{"formula": "non-crystalline Ni₅₄Ti₂₇Mo₁₉", "xc": "r2SCAN meta-GGA", "remark": "a learned potential made the glass; this method failed its lab check", "κ_e + κ_ph at 300 K [W m-1 K-1]": 5.47, "κ_e at 300 K [W m-1 K-1]": 4.65, "lattice thermal conductivity κ_L at 300 K [W m-1 K-1]": 0.82}
{"formula": "non-crystalline W₅₂Ni₃₇Al₁₁", "xc": "r2SCAN meta-GGA", "remark": "a learned potential made the glass; some cells are partly ordered; this method failed its lab check", "κ_e + κ_ph at 300 K [W m-1 K-1]": 5.38, "κ_e at 300 K [W m-1 K-1]": 4.87, "lattice thermal conductivity κ_L at 300 K [W m-1 K-1]": 0.51}